Computed values

- NbV2WMo5 [Cmc21, no. 36]: r2SCAN electrons per atom (filled shells, Mo 4d) 5.2, band centre from the Fermi level (filled shells, Mo 4d) -2.57 eV
- Ca3Pd2Zn2As4 [P-3m1, no. 164]: r2SCAN colour CIELAB (L*) 66, colour CIELAB (a*) 2, colour CIELAB (b*) 0.00, colour CIELAB (C*) 2
- palmierite-type Ba3Nb2O8 [R-3m]: TASK theoretical band gap 6.03 eV
- Zr4Sb2AsP [P-3m1]: r2SCAN permittivity at 633 nm (ε1) 3.9, permittivity at 633 nm (ε2) 17
- Ni2Al2Se5 [P-3m1, no. 164]: r2SCAN+rVV10 energy above hull 23 meV/atom, cohesive energy 4.11 eV/atom, density 4.99 g/cm³
- Sc3AsS2 [Immm, no. 71]: r2SCAN phonon-limited resistivity at 300 K along the best direction in r2SCAN, with any correction for spin-orbit coupling 21.55 μΩ cm
- Cu3Au(110) [Pm-3m] grown on Gd2O3(110) [Ia-3]: r2SCAN+rVV10 (remark: this method failed a lab check: work of separation) work of separation 1.75 J/m²
- Ta3Mn8Zn [P3m1, no. 156]: r2SCAN log moment slope with log volume 2.31, hydrostatic bulk modulus 99.6 GPa
- BaFeAl3 [Pm-3m, no. 221]: r2SCAN mean Bader basin volume (Ba) 26.0 Å³, mean Bader basin volume (Fe) 32.6 Å³, mean Bader basin volume (Al) 15.7 Å³
- amorphous Si74C26 at 2.414 g/cm³: r2SCAN+rVV10 (remark: a learned potential made the glass; this method failed its lab check; its conductivities tend to be low) Allen-Feldman thermal conductivity at 300 K 0.805 W/(m K), thermal diffusivity at 300 K 0.446 mm²/s
- FrK2CrO4 [I-42m, no. 121]: r2SCAN+U energy above hull 19 meV/atom, density 4.29 g/cm³, formation energy with spin-orbit coupling -1.944 eV/atom
- melt-quenched amorphous Ti0.72Ta0.28O2.14: r2SCAN with HSE06's shift (remark: a learned potential made the glass) theoretical Tauc gap 4.125 eV, refractive index at 633 nm 2.339
- GaAlTe2 [P-6m2, no. 187], mobile electrons: HSE06 with spin–orbit coupling Seebeck coefficient at 600 K (doping 1e+18 per cm³) -576 μV/K, Seebeck coefficient at 600 K (doping 1e+19 per cm³) -378 μV/K, Seebeck coefficient at 600 K (doping 1e+20 per cm³) -186 μV/K, Seebeck coefficient at 600 K (doping 1e+21 per cm³) -68 μV/K
- Sr3SnAs4 [Pnma], Sn vacancy, in the growth that favours it most: r2SCAN+rVV10 with HSE06 band edges (remark: further charges may be stable) formation energy with Fermi level at valence band top (charge +2) 0.34 eV, formation energy with Fermi level at valence band top (charge +1) 0.71 eV, formation energy with Fermi level at valence band top (charge 0) 0.44 eV, formation energy with Fermi level at valence band top (charge -2) 2.04 eV
- KCoRhCl6 [C2, no. 5]: r2SCAN+U+rVV10 hole mass (at 9° from a) 4.4 m_e, hole mass (along b) 6.1 m_e, hole mass (at 9° from the normal to the ab plane) 7.5 m_e
- HfGeO4 [I41/a], Fe on Ge's site: r2SCAN, against HSE06's band edges defect's donor level, below the conduction-band bottom 5.01 eV, defect's acceptor level, above the valence-band top 1.92 eV, peak of the defect's emission 3.19 eV, defect's classical barrier to capture 2.30 eV
- NiHf2S4 [Cm, no. 8]: r2SCAN rms displacement along one axis at 298 K (Ni) 0.087 Å, rms displacement along one axis at 298 K (Hf) 0.076 Å, rms displacement along one axis at 298 K (S) 0.077 Å
- RhPoBr [C2/m, no. 12], 2D sheet, 2 ML: BEEF-vdW theoretical band gap 0.87 eV
- Ca2Ta2O7(100) [Fd-3m] on a BiVO4(010) [C2/c] substrate: r2SCAN+rVV10 with HSE06 band edges valence offset (film less substrate) 0.141 eV, conduction offset (film less substrate) 0.714 eV
- RhPdZnIn [Cmm2, no. 35]: HSE06 theoretical band gap 0.00 eV
- Hf2ZrNiPd3As4 [Pm], electrons: HSE06 with spin–orbit coupling Seebeck coefficient at 900 K (doping 1e+18 per cm³) 5 μV/K, Seebeck coefficient at 900 K (doping 1e+19 per cm³) 5 μV/K, Seebeck coefficient at 900 K (doping 1e+20 per cm³) -2 μV/K, Seebeck coefficient at 900 K (doping 1e+21 per cm³) -46 μV/K
- Ag2P3 [C2/m], C on P's site, site 4i at 0.32 0 0.03, in the growth that favours it most: r2SCAN with HSE06 band edges formation energy with Fermi level at valence band top (charge 0) 2.50 eV, formation energy with Fermi level at valence band top (charge -1) 2.75 eV
- InS [Pnnm]: a model fitted to full electron-phonon transport (PBEsol, on bands fitted to HSE06's) best power factor with holes, as a mean over directions, by a model fitted to full matrix elements 8.4 μW/(cm K²)
- Na2AgPO4 [Pmn21]: r2SCAN, without spin-orbit coupling, over all directions mean electron mass 0.49 m_e